DFT results

HSE06 predicts that the (10-10) surface of Sr6RhSb2 (P-62m) (7.5 Å film) has a workfunction of 2.54 eV. DD-RSH-CAM predicts that interstitial Ga in spinel ZnGa2O4 (Fd-3m) has a (3+/2+) CTL above the VBM of 4.70 eV, a (3+/2+) CTL below the CBM of 1.14 eV, a (2+/+) CTL above the VBM of 4.97 eV and a (2+/+) CTL below the CBM of 0.88 eV. r2SCAN gives the (110) surface of SrCa4Mg (P4/mmm, #123) (8.5 Å film) an electronic DOS in a window of about ±0.2 eV centered on the Fermi energy of 1.107 states/eV per atom. HSE06 gives Ru2B (Pnnm, #58) a largest local moment of 0.41 Bohr magnetons and a magnetization of 0.33 T. r2SCAN predicts that In2AlBAs4 (Amm2, #38) (+2.25% biaxial strain in the (001) plane) has a volume of 23.5 Å³/atom. HSE06 gives ordered Ba2NI0.5Cl0.5 (R-3m, #166) a computed direct gap E_g^dir of 1.90 eV, a computed E_g (with SOC) of 1.89 eV and a computed lowest direct bandgap including spin-orbit interaction of 1.89 eV. r2SCAN gives Ca8Sn2Te9 (R-3m, #166) a formation energy per atom of -1.57 eV per atom. r2SCAN+rVV10 gives ordered Cs0.5K1.5AgP (Pm, #6) a volume of 29.2 Å³/atom.